Computed values

Task: estimate the DFT (r2SCAN) result for SrSiF (space group R-3m).
Answer: unit cell volume (hexagonal axes) 372.4 Å³, number of formula units Z 6 and volume per atom 20.69 Å³